Computed values

At the r2SCAN, harmonic level, Al24Zn3O40 in Cm shows a vibrational entropy at 298 K by r2SCAN of 804 J/(mol K), a highest phonon at Γ without the LO shift by r2SCAN of 888 cm⁻¹, a most imaginary phonon (negative, or 0 if there is none) by r2SCAN of 0 cm⁻¹, a lowest optical phonon at Γ (negative if imaginary) by r2SCAN of 57 cm⁻¹, a mean phonon frequency by r2SCAN of 473 cm⁻¹ and a zero-point energy by r2SCAN of 88.0 meV per atom.
According to harmonic phonons (r2SCAN, with PBEsol+U's Born charges), Ni2CaO4 in P2/c has a vibrational entropy at 298 K by r2SCAN of 120.4 J/(mol K), a harmonic heat capacity at 298 K by r2SCAN of 133.0 J/(mol K), a highest phonon at Γ without the LO shift by r2SCAN of 638 cm⁻¹, a most imaginary phonon (negative, or 0 if there is none) by r2SCAN of 0 cm⁻¹, a lowest optical phonon at Γ (negative if imaginary) by r2SCAN of 131 cm⁻¹ and a mean phonon frequency by r2SCAN of 365 cm⁻¹.
According to r2SCAN, harmonic, NiSc3C4 in Immm has a vibrational entropy at 298 K by r2SCAN of 124.0 J/(mol K), a highest phonon at Γ without the LO shift by r2SCAN of 1039 cm⁻¹, a most imaginary phonon (negative, or 0 if there is none) by r2SCAN of 0 cm⁻¹, a lowest optical phonon at Γ (negative if imaginary) by r2SCAN of 200 cm⁻¹, a mean phonon frequency by r2SCAN of 409 cm⁻¹ and a zero-point energy by r2SCAN of 76.0 meV per atom.
At the harmonic phonons (r2SCAN, with PBEsol+U's Born charges) level, CoTeO4 in P2_1/c shows a vibrational entropy at 298 K by r2SCAN of 105.0 J/(mol K), a harmonic heat capacity at 298 K by r2SCAN of 112.2 J/(mol K), a highest phonon at Γ without the LO shift by r2SCAN of 701 cm⁻¹, a most imaginary phonon (negative, or 0 if there is none) by r2SCAN of 0 cm⁻¹, a lowest optical phonon at Γ (negative if imaginary) by r2SCAN of 116 cm⁻¹ and a mean phonon frequency by r2SCAN of 374 cm⁻¹.
At the r2SCAN, harmonic level, perovskite bismuth indate (BiInO3) in Pna2_1 shows a vibrational entropy at 298 K by r2SCAN of 126.5 J/(mol K), a highest phonon at Γ without the LO shift by r2SCAN of 595 cm⁻¹, a most imaginary phonon (negative, or 0 if there is none) by r2SCAN of 0 cm⁻¹, a lowest optical phonon at Γ (negative if imaginary) by r2SCAN of 63 cm⁻¹, a mean phonon frequency by r2SCAN of 278 cm⁻¹ and a zero-point energy by r2SCAN of 51.8 meV per atom.
At the r2SCAN, harmonic level, Zn2BaSb2 in Pnma shows a vibrational entropy at 298 K by r2SCAN of 222.0 J/(mol K), a highest phonon at Γ without the LO shift by r2SCAN of 194 cm⁻¹, a most imaginary phonon (negative, or 0 if there is none) by r2SCAN of 0 cm⁻¹, a lowest optical phonon at Γ (negative if imaginary) by r2SCAN of 35 cm⁻¹, a mean phonon frequency by r2SCAN of 108 cm⁻¹ and a zero-point energy by r2SCAN of 20.1 meV per atom.
At the r2SCAN, harmonic level, Be2Co3B in Cmmm shows a vibrational entropy at 298 K by r2SCAN of 99.6 J/(mol K), a highest phonon at Γ without the LO shift by r2SCAN of 570 cm⁻¹, a most imaginary phonon (negative, or 0 if there is none) by r2SCAN of 0 cm⁻¹, a lowest optical phonon at Γ (negative if imaginary) by r2SCAN of 160 cm⁻¹, a mean phonon frequency by r2SCAN of 367 cm⁻¹ and a zero-point energy by r2SCAN of 68.3 meV per atom.
At the r2SCAN, harmonic level, PtNi7Ge8 in P-1 shows a vibrational entropy at 298 K by r2SCAN of 504 J/(mol K), a highest phonon at Γ without the LO shift by r2SCAN of 278 cm⁻¹, a most imaginary phonon (negative, or 0 if there is none) by r2SCAN of 0 cm⁻¹, a lowest optical phonon at Γ (negative if imaginary) by r2SCAN of 77 cm⁻¹, a mean phonon frequency by r2SCAN of 177 cm⁻¹ and a zero-point energy by r2SCAN of 32.9 meV per atom.
According to r2SCAN, harmonic, Zn3PtBa4 in Pmm2 has a vibrational entropy at 298 K by r2SCAN of 421.6 J/(mol K), a highest phonon at Γ without the LO shift by r2SCAN of 148 cm⁻¹, a most imaginary phonon (negative, or 0 if there is none) by r2SCAN of 0 cm⁻¹, a lowest optical phonon at Γ (negative if imaginary) by r2SCAN of 29 cm⁻¹, a mean phonon frequency by r2SCAN of 76 cm⁻¹ and a zero-point energy by r2SCAN of 14.2 meV per atom.
At the harmonic phonons (r2SCAN, with PBEsol+U's Born charges) level, CuSeO4 in Pnma shows a vibrational entropy at 298 K by r2SCAN of 121.8 J/(mol K), a harmonic heat capacity at 298 K by r2SCAN of 110.4 J/(mol K), a highest phonon at Γ without the LO shift by r2SCAN of 898 cm⁻¹, a most imaginary phonon (negative, or 0 if there is none) by r2SCAN of 0 cm⁻¹, a lowest optical phonon at Γ (negative if imaginary) by r2SCAN of 63 cm⁻¹ and a mean phonon frequency by r2SCAN of 387 cm⁻¹.
At the r2SCAN, harmonic level, AuPt3B in P-62m shows a vibrational entropy at 298 K by r2SCAN of 192.0 J/(mol K), a highest phonon at Γ without the LO shift by r2SCAN of 506 cm⁻¹, a most imaginary phonon (negative, or 0 if there is none) by r2SCAN of 0 cm⁻¹, a lowest optical phonon at Γ (negative if imaginary) by r2SCAN of 14 cm⁻¹, a mean phonon frequency by r2SCAN of 178 cm⁻¹ and a zero-point energy by r2SCAN of 33.1 meV per atom.
According to r2SCAN, harmonic, CaAl2O4 (calcium monoaluminate) in P2_1/m has a vibrational entropy at 298 K by r2SCAN of 89.6 J/(mol K), a highest phonon at Γ without the LO shift by r2SCAN of 756 cm⁻¹, a most imaginary phonon (negative, or 0 if there is none) by r2SCAN of 0 cm⁻¹, a lowest optical phonon at Γ (negative if imaginary) by r2SCAN of 157 cm⁻¹, a mean phonon frequency by r2SCAN of 444 cm⁻¹ and a zero-point energy by r2SCAN of 82.7 meV per atom. Measurements on CaAl2O4 (P21/c) find a standard entropy of 27.25 cal/(mol K) (298 K).
At the r2SCAN, harmonic level, Cu3Ni in Pm-3m shows a vibrational entropy at 298 K by r2SCAN of 120.0 J/(mol K), a highest phonon at Γ without the LO shift by r2SCAN of 270 cm⁻¹, a most imaginary phonon (negative, or 0 if there is none) by r2SCAN of 0 cm⁻¹, a lowest optical phonon at Γ (negative if imaginary) by r2SCAN of 184 cm⁻¹, a mean phonon frequency by r2SCAN of 185 cm⁻¹ and a zero-point energy by r2SCAN of 34.3 meV per atom.
At the r2SCAN, harmonic level, VTi5C6 in C2/m shows a vibrational entropy at 298 K by r2SCAN of 154 J/(mol K), a highest phonon at Γ without the LO shift by r2SCAN of 749 cm⁻¹, a most imaginary phonon (negative, or 0 if there is none) by r2SCAN of 0 cm⁻¹, a lowest optical phonon at Γ (negative if imaginary) by r2SCAN of 217 cm⁻¹, a mean phonon frequency by r2SCAN of 446 cm⁻¹ and a zero-point energy by r2SCAN of 83.0 meV per atom.